Simulation summary

[r2SCAN+rVV10] Rb2CdGeCl6 (Fm-3m): enthalpy of formation = -1.66 eV atom⁻¹
[DFT-r2SCAN] orthorhombic GaRbO2 (Pbca): enthalpy of formation = -2.01 eV atom⁻¹
[PET-MAD (a learned potential that was trained on r2SCAN), at its own relaxed structure and not DFT's] cubic thallium(I) chloride (Pm-3m): enthalpy of formation = -1.20 eV atom⁻¹ [experiment: formation enthalpy -204.1 kJ/mol (298 K)]
[r2SCAN+rVV10] triclinic C22H28CuN2O10 (P-1): enthalpy of formation = -0.37 eV atom⁻¹
[DFT-r2SCAN] CsVN2 (C2/c): enthalpy of formation = -0.83 eV atom⁻¹
[r2SCAN+U] monoclinic Li3VH2P2O9 (C2/m): enthalpy of formation = -2.33 eV atom⁻¹
[AM05] Y3PdAg2 (P4/mmm) (remark: doubtful: it includes the strain energy of another functional's geometry): enthalpy of formation = -0.49 eV atom⁻¹
[LDA+SOC] trigonal AlYSc2N4 (P3m1): enthalpy of formation = -1.79 eV atom⁻¹
[DFT-r2SCAN] α-Ti (P63/mmc): enthalpy of formation = 0.02 eV atom⁻¹
[DFT-r2SCAN] monoclinic AlMg3Cu8GdSi3Te4Se12 (Pm): enthalpy of formation = -0.61 eV atom⁻¹
[DFT-r2SCAN] zircon-type scandium arsenate (I41/amd): enthalpy of formation = -2.47 eV atom⁻¹
[r2SCAN+rVV10] triclinic C19H17NS (P-1): enthalpy of formation = 0.01 eV atom⁻¹
[r2SCAN+rVV10] monoclinic NaK3Rb2Cl6 (C2/m): enthalpy of formation = -2.24 eV atom⁻¹
[r2SCAN+rVV10] rhombohedral ScCe3Rb4Se8 (R-3m): enthalpy of formation = -1.96 eV atom⁻¹
[DFT-r2SCAN] rhombohedral Ga2Al5As4Bi3 (R3m): enthalpy of formation = -0.27 eV atom⁻¹
[DFT-r2SCAN] orthorhombic Ni24Ca9H29 (Cmmm): enthalpy of formation = -0.35 eV atom⁻¹